Simulation summary

Ba2HgNi [R3m] was studied in DFT-LDA, where its unit cell volume (hexagonal axes, Z = 3) equals 419.4 Å³.

Ag3Sn4SiP6 [I-42m] was studied in r2SCAN meta-GGA, where its cell volume V equals 1242 Å³ and its number of formula units Z equals 4.